DFT results

| Compound | Symmetry | Theory | Remark | Result |
|---|---|---|---|---|
| monoclinic copper gallium telluride | C2/m | PBE | doubtful: it relaxed to a cell whose proportions differ from the given one's by over 8% | cell volume 184.1 Å³; number of atoms in the cell 8; volume per atom 23.01 Å³ |
| trigonal WTiC | P3m1 | MACE-MPA-0 (machine-learned potential) | - | cell volume (Z = 1) 37.16 Å³; volume per atom 12.38 Å³ |
| tetragonal Al2FeVMn4 | P4/mmm | PBEsol | doubtful | cell volume 92.55 Å³; number of formula units Z 1; volume per atom 11.57 Å³ |
| CoSiO3 | R-3 | r2SCAN+U | - | cell volume (hexagonal axes) 269.7 Å³; number of atoms in the cell 30 |
| TaSi2 | Pnma | PET-OMat-S (machine-learned potential) | - | cell volume 186.0 Å³; number of formula units Z 4 |
| tetragonal TlGaFe6 | P4/mmm | PBEsol | - | cell volume (Z = 1) 101.0 Å³; volume per atom 12.63 Å³ |
| tetragonal Zn2S2O4 | I-42d | r2SCAN | - | cell volume 475.8 Å³; number of atoms in the cell 32 |
| orthorhombic InCu5Th | Pnma | r2SCAN | - | cell volume 440.7 Å³; number of formula units Z 4 |
| orthorhombic ZrSr2GeO6 | Amm2 | PBEsol | - | cell volume (20 atoms) 255.0 Å³; volume per atom 12.75 Å³ |
| Hg2Zn2STe3 | Pm | PET-OMat-S (machine-learned potential) | - | cell volume 245.1 Å³; number of formula units Z 1 |
| tetragonal TiZrBa2O6 | P4/mmm | MACE-MPA-0+D3(BJ) (machine-learned potential) | - | cell volume 140.5 Å³; number of formula units Z 1; volume per atom 14.05 Å³ |
| hexagonal NaClF2 | P63/mmc | r2SCAN | - | cell volume 134.2 Å³; number of atoms in the cell 8 |
| monoclinic Al2BP3O12 | C2 | r2SCAN | - | cell volume (36 atoms) 474.5 Å³ |
| trigonal CaSbAsO6 | P312 | PET-OMAD-S+D3(BJ) (machine-learned potential) | - | cell volume 110.6 Å³; number of atoms in the cell 9 |
| GdPdBi | P42/mmc | PET-OMat-S (machine-learned potential) | - | cell volume (6 atoms) 163.7 Å³ |
| monoclinic TiGeO4 | C2/m | MACE-MPA-0 (machine-learned potential) | - | cell volume (Z = 4) 270.9 Å³; volume per atom 11.29 Å³ |